DFT results

* C7H14Cl2N4O2Zn in P-1, no. 2: r2SCAN+rVV10 bulk over shear modulus 2.26, longitudinal sound speed 3.22 km/s, transverse sound speed 1.70 km/s, mean sound speed 1.90 km/s, Debye temperature 263 K, minimum lattice thermal conductivity 0.79 W/(m K)
* Sc6RuSe2 in P-62m, no. 189, under 12 GPa: PET-OMat-S (machine-learned potential) volume 17.9 Å³ per atom